## BiGa2S4 [P4/nnc, tetragonal], sulfur vacancy
r2SCAN with HSE06 band edges results
transition level (+2/0) above E_v: 1.33 eV
transition level (+2/0) below E_c: 1.96 eV
transition level (0/-2) above E_v: 2.26 eV
transition level (0/-2) below E_c: 1.03 eV

## amorphous Si32Y6.6Ca2.5O24.2N34.8
r²SCAN results
remark: a learned potential made the glass
static k value: 9.84

## CoNi3S4 [P-43m, cubic]
r²SCAN results
nickel 3d density of states at the Fermi energy per eV per nickel atom: 0.78
cobalt 3d density of states at the Fermi energy per eV per cobalt atom: 0.43
sulfur 3p density of states at the Fermi energy per eV per sulfur atom: 0.48

## P4S3 [Pnma, orthorhombic]
r2SCAN+rVV10 results
conduction-band effective mass: 1.30 m₀

## CaPd2Sn [P63/mmc, hexagonal], 119Sn nuclear gamma resonance (NGR) spectrum
r²SCAN results
Sn Mössbauer shift δ (w.r.t. CaSnO3 or SnO2): 1.72 mm/s
quadrupolar splitting for Sn: -1.62 mm/s
Sn-site V_zz: 19.5 ×10²¹ V/m²
η of the EFG at Sn: 0.00

## AuBaSbTe3 [P21/m, monoclinic]
HSE06 results
calculated band gap E_g: 0.79 eV

## double perovskite Ba2LiO6Re
r²SCAN results
calculated band gap E_g: 2.31 eV

## ordered Sr0.5Ca0.5Ga2O4 [Imm2, orthorhombic]
r²SCAN results
remark: signs depend on the cell's orientation
optical-phonon contribution to the Pockels tensor element r51: -1.21 pm/V
optical-phonon contribution to the Pockels tensor element r13: -1.04 pm/V
optical-phonon contribution to the Pockels tensor element r42: -0.88 pm/V
optical-phonon contribution to the Pockels tensor element r23: -0.54 pm/V
optical-phonon contribution to the Pockels tensor element r33: 0.22 pm/V

## amorphous HfSiO4, nitrogen atom occupying an oxygen site
HSE06 results
remark: this method missed its lab check; a learned potential made the glass
site-to-site standard deviation of the vertical transition level (0 → -1) relative to the valence band maximum: 0.21 eV
site-to-site standard deviation of the vertical transition level (-1 → 0) relative to the valence band maximum: 0.35 eV

## AgAuZn2 [Fm-3m, cubic]
PBEsol with spin–orbit coupling results
ħω_p: 9.0 eV
r.m.s. band velocity at the Fermi level: 1.39 ×10⁶ m/s
DOS at E_F summed over both spin channels: 0.24 per eV per atom
EPC constant λ: 0.45
transport electron-phonon coupling constant: 0.50
phonon energy at which the cumulative transport electron-phonon coupling reaches half its total: 6.9 meV

## Al4Mo2Zr [I4/mmm, tetragonal]
r²SCAN results
interband part of Im ε(ω) at a photon energy of 0.5 eV: 80
interband part of Im ε(ω) at a photon energy of 0.75 eV: 54
interband part of Im ε(ω) at a photon energy of 1 eV: 35
interband part of Im ε(ω) at a photon energy of 1.25 eV: 32
interband part of Im ε(ω) at a photon energy of 1.5 eV: 26
interband part of Im ε(ω) at a photon energy of 2 eV: 17

## ordered NiGa0.25Al0.75 [P4/mmm, tetragonal]
r²SCAN results
ρλ product along the least favorable axis: 8.17 ×10⁻¹⁶ Ω m²

## LaPbRuSi [P21/m, monoclinic]
r²SCAN results
minimum first-shell distance around Si: 2.380 Å
distance from silicon to the furthest atom in its first coordination sphere: 2.721 Å

## Al2Cs2O9P2 [P-1, triclinic], holes
r2SCAN with spin–orbit coupling results
remark: The holes are so heavy that they may hop rather than move in bands, which the calculation assumes
maximum power factor divided by relaxation time at room temperature: 5.4 ×10¹⁰ W/(m K² s)
maximum power factor divided by relaxation time at 600 K: 6.0 ×10¹⁰ W/(m K² s)
maximum power factor divided by relaxation time at 900 K: 5.7 ×10¹⁰ W/(m K² s)

## ordered Hg0.5Cd0.5O [C2/m, monoclinic], interstitial mercury
r2SCAN with HSE06 band edges results
remark: further charges may be stable; The perfect crystal gains by a distortion that a defect or a carrier set off in another calculation, so it is probably unstable at 0 K, and these numbers are for the undistorted form
ZPL energy for hole capture by the +1 charge state: 1.18 eV
reorganisation energy λ for hole capture by a centre of charge +1: 0.80 eV
mean phonon energy ħω for hole capture at q = +1: 19 meV
classical hole capture barrier from the configuration coordinate diagram (initial charge +1): 0.05 eV

## Mn9ScZr2 [C2, monoclinic]
r²SCAN results
average QTAIM charge of Sc: 1.56 e
average QTAIM charge of Zr: 1.23 e
average QTAIM charge of Mn: -0.45 e

## Pd3Se8 [R-3, rhombohedral]
r²SCAN results
average QTAIM charge of Pd: 0.24 e
average QTAIM charge of Se: -0.09 e

## Heusler Rh2MnGe [Fm-3m], (100) surface, ending in half a plane of MnGe over 2 Rh
r²SCAN results
surface formation energy: 1.92 J/m²

## MoNbW4 [C2/m, monoclinic], uniaxially strained by +1.5% along [010]
HSE06 results
atomic volume: 16.1 A^3/atom

## Mo3Te8V [P-6m2, hexagonal], antimony atom occupying a tellurium lattice site (site 3 of 4), site fraction 1/24
optPBE-vdW results
substitutional energy: 1.07 eV

## Mo3La/Al2O3 interface
r2SCAN with HSE06 band edges results
remark: a learned potential made the glass; doubtful
p-type Schottky barrier height: 5.014 eV

## BaO2PPa [P4mm, tetragonal]
r2SCAN shifted to the HSE06 gap results
calculated absorption edge offset above E_g: 0.42 eV
direct-transition absorption onset at α = 10 × 10⁴ cm⁻¹: 2.72 eV
direct-transition absorption coefficient α(589 nm): 0.00 per μm
theoretical maximum power conversion efficiency of a 0.5 μm thick solar cell from direct absorption: 11.4 %

## CoCuTi2 [P4/mmm, tetragonal]
r²SCAN results
interband part of Im ε(ω) at a photon energy of 0.5 eV: 55
interband part of Im ε(ω) at a photon energy of 0.75 eV: 45
interband part of Im ε(ω) at a photon energy of 1 eV: 23
interband part of Im ε(ω) at a photon energy of 1.25 eV: 15
interband part of Im ε(ω) at a photon energy of 1.5 eV: 16
interband part of Im ε(ω) at a photon energy of 2 eV: 15

## hexagonal MoC(11-20) deposited on hexagonal MoSe2(0001)
r2SCAN+rVV10 with HSE06 band edges results
remark: this method failed a lab check: a barrier's change between two metals on one substrate
n-type Schottky barrier height: 0.40 eV
p-type Schottky barrier height: 1.00 eV